Crystal; Symmetry; Case; expt.; Method; Remark; Result
tetragonal Nb4Al3; I4/mmm; -3% (001) biaxial strain; -; r2SCAN; -; "DOS within ~0.2 eV of EF 0.811 states/eV per atom; strain energy per atom 26.96 meV/atom; average in-plane normal stress (+ tensile, − compressive) -8.217 GPa"
monoclinic ZnGe3Nb2O9; Cm; -; -; r2SCAN; -; enthalpy of formation -2.0 eV/atom
MgZnGe; P4/nmm; -; -; r2SCAN; -; "mean Bader atomic volume of magnesium 6.9 Å^3; mean Bader atomic volume of zinc 15.5 Å^3; mean Bader atomic volume of germanium 31.4 Å^3"
monoclinic BiZnO2Cl; P21/m; -; -; HSE06; -; computed bandgap 4.6 eV
hexagonal AgAuI2; P63/mmc; cell parameters taken from KAuI2; -; r2SCAN0; -; computed Eg^dir 3.510 eV
hexagonal CrN; P63/mmc; -; -; LDA; -; DOS within ~0.2 eV of EF 0.699 states/eV per atom
monoclinic Rh5Ge; C2/m; at 3 GPa; -; PBEsol; -; atomic volume 13 Å³ per atom
tetragonal Mg2ZnN2; I4/mmm; Zn vacancy; -; r2SCAN with HSE06 band edges; further charges may be stable; "number of singly occupied orbitals in the +4 charge state 0.00; number of singly occupied orbitals in the +3 charge state 1; number of singly occupied orbitals in the +2 charge state 0.00; number of singly occupied orbitals in the -1 charge state 1"
PdBe4Al; F-43m; -; -; r2SCAN; -; "ħω_p (intraband, unscreened) 5.50 eV; lowest bulk plasmon energy 19.57 eV; interband threshold energy Eib 0.98 eV; solar-weighted absorptance of an optically thick sample 53 %; light transmittance τv of a 10 nm layer 32 %; average interband ε₂ between 800 and 2500 nm 3.1"
triclinic AgZn3InS5; P1; electron carriers; -; r2SCAN with spin–orbit coupling; -; "S (300 K, doping 1e+18 cm⁻³) -282 μV K⁻¹; S (300 K, doping 1e+19 cm⁻³) -113 μV K⁻¹; S (300 K, doping 1e+20 cm⁻³) -30 μV K⁻¹"
Li5TaO5; C2/m; Cl on O's site, site 4i at 0.16 0 0.82; -; r2SCAN with HSE06 band edges; further charges may be stable; "ZPL energy for hole capture by the 0 charge state 4.43 eV; Franck–Condon relaxation energy on hole trapping by the 0 charge state 0.91 eV; average phonon energy ⟨ħω⟩ for hole trapping at a defect of charge 0 90 meV; lower bound on the Huang–Rhys factor S for hole capture in charge state 0 10.1; crossing-point barrier for nonradiative multiphonon hole capture by the center in charge state 0 3.43 eV; peak emission energy Eem for hole capture at charge 0 (if radiative) 3.53 eV"
hexagonal EuCu2Ga3; P6/mmm; -; -; r2SCAN; -; "⟨q_Bader⟩(Eu) 1.30 e; ⟨q_Bader⟩(Cu) -0.33 e; ⟨q_Bader⟩(Ga) -0.22 e"
ZnHfN2; R-3m; -; -; PBEsol; -; lowest zone-centre optic mode frequency (negative when imaginary) 89.16 cm^-1
cubic spinel Zn2GeO4; Fd-3m; -; Zn2GeO4 (R-3): refractive index = 1.802 (at 589 nm, greatest principal value); r2SCAN shifted to the HSE06 gap; -; "refractive index extrapolated to infinite wavelength 1.93; electronic contribution to the dielectric constant 3.73; n at 589 nm 1.97; Abbe number 36; E_onset (direct absorption, α = 1/μm) 4.18 eV; computed blueshift of the absorption onset from the bandgap 0.71 eV"
rhombohedral Sr4SnO6; R-3c; -; -; r2SCAN; -; "crystallographic density Dx 5.51 g/cm³; decomposition energy ΔEd (compound minus competing phases) 25 meV/atom; cohesive energy per atom 5.24 eV/atom"
trigonal SrV2F6; P-31m; -; -; r2SCAN+U and HSE06; -; static dielectric constant ε0 5
orthorhombic Ba2MgBiSb(100); Cmc21; top layer Ba2MgBiSb, then Ba2MgBiSb, from the bulk band edges; -; r2SCAN+rVV10; -; surface ionization energy 3.8 eV
sulvanite Cu3VS4(110); P-43m; top layer a half layer of Cu, then S; -; r2SCAN; -; E_surf 0.8 J/m²
monoclinic BiTaO4; P2/c; -; -; HSE06; doubtful: it includes the strain energy of another functional's geometry; enthalpy of formation -2.3 eV/atom
monoclinic AlNbO3(10-2); P21; -; -; r2SCAN; perhaps lowered by a distortion; E_surf 1.8 J/m²
Y5Sc4Rh4; I4/m; -; -; r2SCAN; -; "ε2 at 0.5 eV excluding the intraband (Drude) term 69; ε2 at 0.75 eV excluding the intraband (Drude) term 44; ε2 at 1 eV excluding the intraband (Drude) term 32; ε2 at 1.25 eV excluding the intraband (Drude) term 29; ε2 at 1.5 eV excluding the intraband (Drude) term 22; ε2 at 2 eV excluding the intraband (Drude) term 15"
MgV2O5; Cmcm; at 600 K; -; r2SCAN+U; -; "median mean free path (MFP) of heat-conducting phonons 8.0 nm; median heat-carrier speed 3.5 km s⁻¹; median lifetime of heat-carrying phonons 2.3 ps"
ZnGa2O4; Imma; (011) surface, ending in half a plane of Zn2Ga over O; -; r2SCAN; -; "shift of the outer Zn atoms toward the vacuum, relative to the slab midplane -0.70 Å; shift of the outer Ga atoms toward the vacuum, relative to the slab midplane -1.66 Å"
monoclinic MgBe2S3; Cc; S vacancy, Wyckoff site 4a, x = 0.36, y = 0.23, z = 0.63; -; DD-RSH-CAM; further charges may be stable; "ε(-/2-) − Ev 4.79 eV; Ec − ε(-/2-) 0.08 eV"